First-principles data

| compound | space group | method | volume [Å³/atom] |
|---|---|---|---|
| MgNbO3 | P-1 | DFT (r2SCAN) | 11.1 |
| Ta$_3$VRu$_2$ | Cmmm, no. 65 | DFT-PBE | 15.8 |
| ScAlMoO6 | P321 | r2SCAN+U | 10.6 |
| Bi$_8$Te$_3$ | R$\bar{3}$m, no. 166 | vdW-DF3-opt2 | 35.1 |